Calculations on VHg in #221 with r2SCAN (remark: not the ground state) yield a magnetic moment per formula unit of 2.78 μB.
Calculations on RuCoNi₂ in #166 with optPBE-vdW (remark: another spin order may be lower) yield a net magnetic moment of 2.41 μB per formula unit.
Calculations on Y3FeZn2 in P4/mmm with PBEsol (remark: another spin order may be lower) yield a total spin moment per formula unit of 1.16 μB.
With r2SCAN, we obtain for Hf₂TiO₆ in #136 a total magnetic moment per formula unit of 0.00 μB.
With PBE+U, we obtain for Mn₃SnAs₄O₁₆ in #6 (remark: another spin order may be lower) a total magnetization per formula unit of 13.01 μB.
With r2SCAN, we obtain for Re3Fe13 in Amm2 a total magnetic moment per formula unit of 31.87 μB.
With LDA (VWN), we obtain for vanadium(II) iodide in #164 (remark: other calculations of this phase find no net moment) a magnetic moment of 3.0 μB per formula unit.
With WC, we obtain for NbMn₄Mg in #216 (remark: other calculations of this phase find no net moment) a net magnetisation of 7.63 μB per formula unit.
With PBE, we obtain for BaLa2Au3Si3 in P-6m2 a magnetic moment of 0.00 μB per formula unit.
Calculations on weberite-type Ag₂Te₂O₇ with r2SCAN yield a net magnetisation of 0.00 μB per formula unit.
With r2SCAN+rVV10, we obtain for CsCu₃S₄ in #121 a net magnetic moment of 0.00 μB/formula unit.
With r2SCAN, we obtain for Bi₃SbAs₂ in #8 a total magnetization per formula unit of 0.00 μB.
Calculations on NaFeBi₂O₆ in #146 with v2-sregTM (remark: other calculations of this phase find no net moment) yield a net moment per formula unit of 5.0 μB.
Calculations on KV₄C₂O₃ in #194 with r2SCAN yield a net magnetic moment of 0.00 μB/formula unit.
Calculations on MnFe₄Co₃ in #35 with PBE (remark: another spin order may be lower) yield a magnetic moment of 16.80 μB per formula unit.
With r2SCAN, we obtain for NaZn₂ScS₄ in #156 a net moment per formula unit of 0.00 μB.
Calculations on CsBaTa₃Ru₈In₂Sn₅ in #47 with r2SCAN+rVV10 (remark: the magnetic order is undecided) yield a magnetic moment of 0.58 μB/formula unit.
With HSE06, we obtain for YInTe₂ in #166 a net magnetic moment of 0.00 μB per formula unit.
Calculations on Mn₆Co₆Ga₃Ge in #166 with r2SCAN (remark: the magnetic order is undecided) yield a total spin moment of 11.93 μB per formula unit.
Calculations on T′-phase neodymium copper oxide with vdW-DF-cx (remark: 4f moments left out) yield a magnetic moment per formula unit of 0.00 μB.
Calculations on Mo₂Ni₃Si in #38 with r2SCAN yield a magnetic moment of 0.63 μB per formula unit.
Calculations on potassium aurate(III) in #47 with rev-vdW-DF2 yield a net moment per formula unit of 0.00 μB.
With r2SCAN, we obtain for CsPbH in #166 a total magnetic moment of 0.00 μB/formula unit.
Calculations on OsPtSb₆ in #12 with r2SCAN+rVV10 yield a total magnetic moment per formula unit of 0.00 μB.